Computed values

AuSn2 in Pnnm, No. 58 (+4.5% biaxial strain in the (010) plane) was studied in HSE06, where its lowest ω_opt(Γ) (< 0 if imaginary) equals 38.35 cm-1.
Sc3Sb2Se in Immm (-1.2% uniaxial strain along [100]) was studied in HSE06, where its calculated energy gap equals 0.0 eV.
Within r²SCAN with HSE06 band edges, a film of ScRh on AlAs(110) (remark: this method failed its lab check) is found to have an electron barrier height of 0.67 eV and a hole barrier height of 1.33 eV.
In2SnF4 in I4/mmm, No. 139 was studied in r²SCAN+rVV10, where its lowest ω_opt(Γ) (< 0 if imaginary) equals -51.22 cm-1.
Sc6C2O3N in C2/m, No. 12 was studied in r2SCAN, where its free-carrier plasma frequency equals 3.88 eV, its vF,rms equals 6.83 ×10⁵ m/s, its resistivity–mean free path product (ρλ) equals 22.6 ×10⁻¹⁶ Ω m², its lowest free-carrier plasma energy equals 3.68 eV, its largest principal value of ωp equals 4.07 eV and its electrical resistivity times electron mean free path (ρ·λ) for transport along the best axis equals 20.5 ×10⁻¹⁶ Ω m².
Fe7Pd in Im-3m was studied in LDA, where its calculated energy gap equals 0.0 eV.
Within r2SCAN, Mn5Fe5Ga2 in C2/m, No. 12 is found to have a gallium site moment of -0.13 Bohr magnetons.
Cu2P7 in C2/m was studied in HSE06, where its calculated Eg^dir equals 1.28 eV and its calculated energy gap including spin-orbit interaction equals 1.27 eV.
MnN2S2 in P-1, No. 2 was studied in r²SCAN+rVV10, where its shear modulus μ equals 12.3 GPa, its Young's modulus (Y) equals 30.7 GPa, its ν equals 0.25, its calculated density equals 2.63 g/cm³, its bulk modulus under hydrostatic loading equals 13.2 GPa and its A^U equals 15.
NaBiSSe in R3m, No. 160 was studied in r2SCAN, where its lowest ω_opt(Γ) (< 0 if imaginary) equals 70.19 cm-1, its Tr(κL)/3 at 300 K equals 1.378 W/m-K, its phonon thermal conductivity perpendicular to the c-axis at 300 K equals 1.667 W/m-K, its phonon thermal conductivity along the c-axis at 300 K equals 0.799 W/m-K and its average κL at 300 K (isotopically pure) equals 1.380 W/m-K.
C20H28N6O6S2 in P-1, No. 2 was studied in r²SCAN+rVV10, where its average QTAIM charge of C equals 0.15 e, its average QTAIM charge of H equals 0.24 e, its average QTAIM charge of O equals -1.41 e, its average QTAIM charge of N equals -1.34 e and its average QTAIM charge of S equals 3.39 e.
Within PBEsol, ZrCuGa(1 0 0) surface in Pnma, No. 62 (6.5 Å film) is found to have a surface formation energy of 2.2 J m⁻².
orthorhombic BiCrO3 was studied in r²SCAN+U, where its bulk modulus equals 191 GPa.
Within r2SCAN, MgPbZnSe3 in P3m1, No. 156 is found to have a lowest ω_opt(Γ) (< 0 if imaginary) of 13.32 cm-1.
the junction between SiGe (Ge fraction 0.53125) and SiSn (Sn fraction 0.125), pseudomorphic on Si0.21875Ge0.78125(001) was studied in HSE06 + SOC, where its ΔEc (Si0.875Sn0.125 relative to Si0.46875Ge0.53125) equals -0.178 eV, its ΔEv (Si0.46875Ge0.53125 relative to Si0.875Sn0.125) equals 0.113 eV, its calculated band gap of Si0.46875Ge0.53125 equals 0.820 eV and its calculated band gap of Si0.875Sn0.125 equals 0.754 eV.
Within HSE06, LiMgInMo3O12(0 0 1) surface in P-1, No. 2 (terminated by 3 O, with In beneath, from the bulk band edges) is found to have a surface electron affinity χ of 4.0 eV.